formula	space group	method	result
Be3SiPS2Br3	I2_12_12_1	r²SCAN+rVV10	cell volume V 785.6 Å³; number of atoms in the cell 40
GdRh3B	Pm-3m	DFT-PBE	unit cell volume 74.95 Å³; number of formula units Z 1
Pt4ZnCd2Al	Fmm2	DFT-PBEsol	volume of the conventional unit cell (32 atoms) 493.7 Å³
V6PdSi	Pm-3	MS-B86bl	volume of the conventional unit cell 106.3 Å³; number of atoms in the cell 8